Simulation summary

At the r2SCAN with spin–orbit coupling level, electrons in the conduction band of tetragonal Ca2Bi (No. 139) (remark: The undoped crystal's own electrons and holes change the coefficient by 10 μV/K or more up to 10¹⁹ per cm³ at 300 K, up to 10²⁰ at 600 K and up to 10²⁰ at 900 K, and the second set's often at heavier doping and lower temperature too. Those values hang on the gap, and on giving electrons and holes the same relaxation time. r2SCAN usually makes a gap too narrow. HSE06 gives these bands a gap of 0.44 eV) shows a maximum PF/τ at 900 K with a Seebeck coefficient of at least 100 μV/K in magnitude of 17 ×10¹⁰ W/(m K² s). According to r2SCAN with spin–orbit coupling, electrons in the conduction band of NaCl-type thulium monobismuthide (remark: The undoped crystal's own electrons and holes change the coefficient by 10 μV/K or more up to 10²¹ per cm³ at 300 K, up to 10²¹ at 600 K and up to 10²¹ at 900 K, and the second set's often at heavier doping and lower temperature too. Those values hang on the overlap, and on giving electrons and holes the same relaxation time. r2SCAN can close a real gap. In the DFT code and without spin-orbit coupling, HSE06 gives these bands no gap) has a (S²σ/τ)_max at T = 300 K of 1.2 ×10¹⁰ W/(m K² s), a (S²σ/τ)_max at T = 600 K of 4.7 ×10¹⁰ W/(m K² s) and a (S²σ/τ)_max at T = 900 K of 10 ×10¹⁰ W/(m K² s). According to HSE06 with spin–orbit coupling, electrons in the conduction band of rhombohedral Cu4SnP10 (No. 160) has a maximum PF/τ at 300 K with a Seebeck coefficient of at least 100 μV/K in magnitude of 7.5 ×10¹⁰ W/(m K² s) and a maximum PF/τ at 600 K with a Seebeck coefficient of at least 100 μV/K in magnitude of 35 ×10¹⁰ W/(m K² s). According to HSE06 with spin–orbit coupling, electrons in BiAlTeO6 (P312) has a (S²σ/τ)_max at T = 300 K of 4.9 ×10¹⁰ W/(m K² s), a (S²σ/τ)_max at T = 600 K of 16 ×10¹⁰ W/(m K² s) and a (S²σ/τ)_max at T = 900 K of 28 ×10¹⁰ W/(m K² s). At the r2SCAN with spin–orbit coupling level, holes in rhombohedral BaMg2(PO4)2 (No. 148) shows a (S²σ/τ)_max at T = 300 K of 15 ×10¹⁰ W/(m K² s), a (S²σ/τ)_max at T = 600 K of 23 ×10¹⁰ W/(m K² s) and a (S²σ/τ)_max at T = 900 K of 23 ×10¹⁰ W/(m K² s). At the r2SCAN with spin–orbit coupling level, electrons in the conduction band of 1T-hafnium(IV) sulfide (remark: The undoped crystal's own electrons and holes change the coefficient by 10 μV/K or more up to 10¹⁸ per cm³ at 900 K, and the second set's often at heavier doping and lower temperature too. Those values hang on the gap, and on giving electrons and holes the same relaxation time. r2SCAN usually makes a gap too narrow. HSE06 gives these bands a gap of 1.84 eV) shows a maximum PF/τ at 300 K with a Seebeck coefficient of at least 100 μV/K in magnitude of 28 ×10¹⁰ W/(m K² s). At the HSE06 with spin–orbit coupling level, electrons in the conduction band of monoclinic LiY3Si2O8F2 (No. 15) shows a (S²σ/τ)_max at T = 300 K of 3.1 ×10¹⁰ W/(m K² s), a (S²σ/τ)_max at T = 600 K of 6.6 ×10¹⁰ W/(m K² s) and a (S²σ/τ)_max at T = 900 K of 9.0 ×10¹⁰ W/(m K² s). At the r2SCAN with spin–orbit coupling level, holes in triclinic C16H12Ag2N8 (No. 2) shows a (S²σ/τ)_max at T = 300 K of 5.4 ×10¹⁰ W/(m K² s), a (S²σ/τ)_max at T = 600 K of 8.2 ×10¹⁰ W/(m K² s) and a (S²σ/τ)_max at T = 900 K of 8.2 ×10¹⁰ W/(m K² s). At the HSE06 with spin–orbit coupling level, holes in orthorhombic MgPt3O6 (No. 65) shows a (S²σ/τ)_max at T = 300 K of 42 ×10¹⁰ W/(m K² s), a (S²σ/τ)_max at T = 600 K of 59 ×10¹⁰ W/(m K² s) and a (S²σ/τ)_max at T = 900 K of 70 ×10¹⁰ W/(m K² s). At the r2SCAN with spin–orbit coupling level, holes in monoclinic CuAuS4 (No. 13) (remark: The undoped crystal's own electrons and holes change the coefficient by 10 μV/K or more up to 10¹⁸ per cm³ at 300 K, up to 10¹⁹ at 600 K and up to 10²⁰ at 900 K, and the second set's often at heavier doping and lower temperature too. Those values, of which some even have their sign reversed, hang on the gap, and on giving electrons and holes the same relaxation time. r2SCAN usually makes a gap too narrow. HSE06 gives these bands a gap of 0.71 eV) shows a maximum PF/τ at 300 K with a Seebeck coefficient of at least 100 μV/K in magnitude of 7.3 ×10¹⁰ W/(m K² s) and a maximum PF/τ at 600 K with a Seebeck coefficient of at least 100 μV/K in magnitude of 28 ×10¹⁰ W/(m K² s). According to r2SCAN with spin–orbit coupling, holes in orthorhombic PbHfS3 (No. 62) has a (S²σ/τ)_max at T = 300 K of 8.0 ×10¹⁰ W/(m K² s), a (S²σ/τ)_max at T = 600 K of 16 ×10¹⁰ W/(m K² s) and a (S²σ/τ)_max at T = 900 K of 24 ×10¹⁰ W/(m K² s). According to r2SCAN with spin–orbit coupling, holes in monoclinic BiInTe3 (No. 11) (remark: The undoped crystal's own electrons and holes change the coefficient by 10 μV/K or more up to 10¹⁹ per cm³ at 300 K, up to 10²⁰ at 600 K and up to 10²⁰ at 900 K, and the second set's often at heavier doping and lower temperature too. Those values, of which some even have their sign reversed, hang on the gap, and on giving electrons and holes the same relaxation time. r2SCAN usually makes a gap too narrow. HSE06 gives these bands a gap of 0.24 eV) has a (S²σ/τ)_max at T = 300 K of 11 ×10¹⁰ W/(m K² s), a (S²σ/τ)_max at T = 600 K of 15 ×10¹⁰ W/(m K² s) and a (S²σ/τ)_max at T = 900 K of 27 ×10¹⁰ W/(m K² s). According to HSE06 with spin–orbit coupling, electrons in the conduction band of monoclinic Al10Si2O19 (No. 6) has a (S²σ/τ)_max at T = 300 K of 3.2 ×10¹⁰ W/(m K² s), a (S²σ/τ)_max at T = 600 K of 6.9 ×10¹⁰ W/(m K² s) and a (S²σ/τ)_max at T = 900 K of 10 ×10¹⁰ W/(m K² s). At the r2SCAN with spin–orbit coupling level, holes in orthorhombic Ag5PTe2S4 (No. 38) (remark: The undoped crystal's own electrons and holes change the coefficient by 10 μV/K or more up to 10²⁰ per cm³ at 300 K, up to 10²¹ at 600 K and up to 10²¹ at 900 K, and the second set's often at heavier doping and lower temperature too. Those values, of which some even have their sign reversed, hang on the overlap, and on giving electrons and holes the same relaxation time. r2SCAN can close a real gap. HSE06 gives these bands a gap of 0.16 eV) shows a (S²σ/τ)_max at T = 300 K of 42 ×10¹⁰ W/(m K² s), a (S²σ/τ)_max at T = 600 K of 59 ×10¹⁰ W/(m K² s) and a (S²σ/τ)_max at T = 900 K of 45 ×10¹⁰ W/(m K² s). At the r2SCAN with spin–orbit coupling level, holes in Lu2(CN2)3 (R-3c) shows a (S²σ/τ)_max at T = 300 K of 25 ×10¹⁰ W/(m K² s), a (S²σ/τ)_max at T = 600 K of 36 ×10¹⁰ W/(m K² s) and a (S²σ/τ)_max at T = 900 K of 38 ×10¹⁰ W/(m K² s). According to HSE06 with spin–orbit coupling, electrons in K3BAs2 (C2/c) has a (S²σ/τ)_max at T = 300 K of 13 ×10¹⁰ W/(m K² s) and a (S²σ/τ)_max at T = 600 K of 31 ×10¹⁰ W/(m K² s). At the r2SCAN with spin–orbit coupling level, holes in RbYTe2 (P63/mmc) shows a (S²σ/τ)_max at T = 300 K of 5.7 ×10¹⁰ W/(m K² s), a (S²σ/τ)_max at T = 600 K of 11 ×10¹⁰ W/(m K² s) and a (S²σ/τ)_max at T = 900 K of 17 ×10¹⁰ W/(m K² s). At the HSE06 with spin–orbit coupling level, electrons in the conduction band of monoclinic Cu2ZrTe3 (No. 12) shows a (S²σ/τ)_max at T = 300 K of 7.6 ×10¹⁰ W/(m K² s), a (S²σ/τ)_max at T = 600 K of 18 ×10¹⁰ W/(m K² s) and a (S²σ/τ)_max at T = 900 K of 25 ×10¹⁰ W/(m K² s). According to r2SCAN with spin–orbit coupling, electrons in the conduction band of rhombohedral HfNi3 (No. 166) (remark: The undoped crystal's own electrons and holes change the coefficient by 10 μV/K or more up to 10²¹ per cm³ at 300 K, up to 10²¹ at 600 K and up to 10²¹ at 900 K, and the second set's often at heavier doping and lower temperature too. Those values hang on the overlap, and on giving electrons and holes the same relaxation time. HSE06 gives these bands no gap) has a (S²σ/τ)_max at T = 300 K of 3.0 ×10¹⁰ W/(m K² s), a (S²σ/τ)_max at T = 600 K of 3.7 ×10¹⁰ W/(m K² s) and a (S²σ/τ)_max at T = 900 K of 1.7 ×10¹⁰ W/(m K² s). According to HSE06 hybrid DFT, holes in rock-salt holmium(III) nitride has a (S²σ/τ)_max at T = 300 K of 11 ×10¹⁰ W/(m K² s), a (S²σ/τ)_max at T = 600 K of 33 ×10¹⁰ W/(m K² s) and a (S²σ/τ)_max at T = 900 K of 82 ×10¹⁰ W/(m K² s). At the r2SCAN with spin–orbit coupling level, electrons in the conduction band of monoclinic ordered Hg0.5Cd0.5Te (No. 8) (remark: The undoped crystal's own electrons and holes change the coefficient by 10 μV/K or more up to 10¹⁸ per cm³ at 600 K and up to 10¹⁸ at 900 K, and the second set's often at heavier doping and lower temperature too. Those values hang on the gap, and on giving electrons and holes the same relaxation time. r2SCAN usually makes a gap too narrow. HSE06 gives these bands a gap of 0.46 eV) shows a maximum PF/τ at 300 K with a Seebeck coefficient of at least 100 μV/K in magnitude of 0.44 ×10¹⁰ W/(m K² s), a maximum PF/τ at 600 K with a Seebeck coefficient of at least 100 μV/K in magnitude of 1.6 ×10¹⁰ W/(m K² s) and a maximum PF/τ at 900 K with a Seebeck coefficient of at least 100 μV/K in magnitude of 3.4 ×10¹⁰ W/(m K² s). According to HSE06 with spin–orbit coupling, electrons in the conduction band of rhombohedral Cs2KAl3F12 (No. 166) has a (S²σ/τ)_max at T = 300 K of 2.9 ×10¹⁰ W/(m K² s), a (S²σ/τ)_max at T = 600 K of 8.2 ×10¹⁰ W/(m K² s) and a (S²σ/τ)_max at T = 900 K of 15 ×10¹⁰ W/(m K² s). According to r2SCAN with spin–orbit coupling, holes in monoclinic MgAlO(PO4) (No. 14) (remark: The holes are so heavy that they may hop rather than move in bands, which the calculation assumes) has a (S²σ/τ)_max at T = 300 K of 8.8 ×10¹⁰ W/(m K² s), a (S²σ/τ)_max at T = 600 K of 12 ×10¹⁰ W/(m K² s) and a (S²σ/τ)_max at T = 900 K of 12 ×10¹⁰ W/(m K² s). According to HSE06 with spin–orbit coupling, electrons in the conduction band of hexagonal ordered W0.5Mo0.5Se2 (No. 187) has a maximum PF/τ at 300 K with a Seebeck coefficient of at least 100 μV/K in magnitude of 16 ×10¹⁰ W/(m K² s). According to HSE06 with spin–orbit coupling, holes in Mg3Nb2O8 (Cmce) has a (S²σ/τ)_max at T = 300 K of 11 ×10¹⁰ W/(m K² s), a (S²σ/τ)_max at T = 600 K of 16 ×10¹⁰ W/(m K² s) and a (S²σ/τ)_max at T = 900 K of 16 ×10¹⁰ W/(m K² s). According to HSE06 with spin–orbit coupling, electrons in the conduction band of monoclinic Mg5ZnO6 (No. 12) has a (S²σ/τ)_max at T = 300 K of 2.4 ×10¹⁰ W/(m K² s), a (S²σ/τ)_max at T = 600 K of 6.8 ×10¹⁰ W/(m K² s) and a (S²σ/τ)_max at T = 900 K of 12 ×10¹⁰ W/(m K² s). According to HSE06 with spin–orbit coupling, holes in BiGaZrO5 (C2/c) has a (S²σ/τ)_max at T = 300 K of 9.6 ×10¹⁰ W/(m K² s), a (S²σ/τ)_max at T = 600 K of 26 ×10¹⁰ W/(m K² s) and a (S²σ/τ)_max at T = 900 K of 37 ×10¹⁰ W/(m K² s). At the HSE06 with spin–orbit coupling level, electrons in the conduction band of trigonal YMgCuP2 (No. 156) shows a (S²σ/τ)_max at T = 300 K of 12 ×10¹⁰ W/(m K² s), a (S²σ/τ)_max at T = 600 K of 42 ×10¹⁰ W/(m K² s) and a (S²σ/τ)_max at T = 900 K of 79 ×10¹⁰ W/(m K² s). According to HSE06 with spin–orbit coupling, electrons in the conduction band of cubic Ag3(SO4)F (No. 215) has a (S²σ/τ)_max at T = 300 K of 2.8 ×10¹⁰ W/(m K² s), a (S²σ/τ)_max at T = 600 K of 7.8 ×10¹⁰ W/(m K² s) and a (S²σ/τ)_max at T = 900 K of 14 ×10¹⁰ W/(m K² s). According to HSE06 with spin–orbit coupling, electrons in the conduction band of monoclinic Cu2CdSiTeS3 (No. 8) has a maximum PF/τ at 300 K with a Seebeck coefficient of at least 100 μV/K in magnitude of 1.8 ×10¹⁰ W/(m K² s), a maximum PF/τ at 600 K with a Seebeck coefficient of at least 100 μV/K in magnitude of 6.4 ×10¹⁰ W/(m K² s) and a maximum PF/τ at 900 K with a Seebeck coefficient of at least 100 μV/K in magnitude of 19 ×10¹⁰ W/(m K² s). At the r2SCAN with spin–orbit coupling level, electrons in the conduction band of monoclinic Ag2HgSnTe2Se2 (No. 5) (remark: The undoped crystal's own electrons and holes change the coefficient by 10 μV/K or more up to 10¹⁸ per cm³ at 300 K, up to 10¹⁹ at 600 K and up to 10¹⁹ at 900 K, and the second set's often at heavier doping and lower temperature too. Those values hang on the gap, and on giving electrons and holes the same relaxation time. r2SCAN usually makes a gap too narrow. HSE06 gives these bands a gap of 0.32 eV) shows a maximum PF/τ at 300 K with a Seebeck coefficient of at least 100 μV/K in magnitude of 0.85 ×10¹⁰ W/(m K² s) and a maximum PF/τ at 600 K with a Seebeck coefficient of at least 100 μV/K in magnitude of 12 ×10¹⁰ W/(m K² s). According to HSE06 with spin–orbit coupling, electrons in C10H8AgClN2 (C2/c) (remark: The electrons are so heavy that they may hop rather than move in bands, which the calculation assumes) has a (S²σ/τ)_max at T = 300 K of 5.8 ×10¹⁰ W/(m K² s), a (S²σ/τ)_max at T = 600 K of 6.0 ×10¹⁰ W/(m K² s) and a (S²σ/τ)_max at T = 900 K of 5.3 ×10¹⁰ W/(m K² s).